DFT results

Ga2AlVO6 (C2/c); r²SCAN+U; net moment per formula unit 0.00 μB
SrMn2P2 (P-3m1); r²SCAN+rVV10 (remark: doubtful: it relaxed to a cell whose proportions differ from the given one's by over 8%; other calculations of this phase find no net moment); net moment per formula unit 9.74 μB
Cs3Rb3Y2F12 (R3); r²SCAN; net moment per formula unit 0.00 μB
BaTa2O6 (P-31m); r²SCAN+rVV10; net moment per formula unit 0.00 μB
alpha-caesium tin iodide; HSE06; net moment per formula unit 0.00 μB
V2Cr2GaAl (P3m1); r²SCAN; net moment per formula unit 1.88 μB
Ni7Ir2Al8Si2 (R-3m); r²SCAN; net moment per formula unit 0.00 μB
NaCaSi4 (R-3m); r²SCAN; net moment per formula unit 0.00 μB
UN (Fm-3m); r²SCAN+D3 (remark: in its own antiferromagnetic order); net moment per formula unit 0.00 μB
CaCo2AsN (Cmcm); r²SCAN; net moment per formula unit 0.00 μB
LiNb12C9S6 (P-31m); r²SCAN; net moment per formula unit 0.00 μB
FeAs2O6 (Pmna); r²SCAN (remark: another spin order may be lower); net moment per formula unit 4.00 μB
Ba2HgO2Cl2 (C2/m); HSEsol; net moment per formula unit 0.00 μB
Ni2Pd3Au (P4/mmm); r²SCAN; net moment per formula unit 2.69 μB
LaMnGa (Amm2); r²SCAN; net moment per formula unit 1.01 μB
CdThV2O8 (I-4m2); r²SCAN+rVV10; net moment per formula unit 0.00 μB